First-principles data

DFT (PBEsol) gives Sr2CoAl2O6 in C2/m a largest spin moment on one atom of 2.561 μB.
DFT (r2SCAN) gives Ba₂In₅Ge₃ in P-4m2, no. 115 an electrons per atom (filled shells, Ba 5p) of 6.0, a band centre from the Fermi level (filled shells, Ba 5p) of -14.41 eV, an electrons per atom (filled shells, In 5s) of 1.2, a band centre from the Fermi level (filled shells, In 5s) of -5.77 eV, an electrons per atom (filled shells, In 5p) of 2.2 and a band centre from the Fermi level (filled shells, In 5p) of -3.26 eV.
DFT (r2SCAN) predicts that BiAsO4 in I41/a has a lattice constant a of 5.096 Å, a lattice constant c of 11.70 Å, a density of 7.605 g/cm³ and a mean distance to the nearest neighbour of 1.821 Å. Experimentally, BiAsO4 (I41/a) has a = 5.08, c = 11.7 Å (tetragonal) and a density of 7.64 g/cm³ (tetrarooseveltite, scheelite type, from X-ray cell).
r2SCAN with spin–orbit coupling gives positive charge carriers (holes) in rhombohedral scandium fluoride in R-3c, no. 167 (remark: The holes are so heavy that they may hop rather than move in bands, which the calculation assumes) a highest power factor over relaxation time (300 K) of 32 ×10¹⁰ W/(m K² s), a highest power factor over relaxation time (600 K) of 43 ×10¹⁰ W/(m K² s) and a highest power factor over relaxation time (900 K) of 47 ×10¹⁰ W/(m K² s).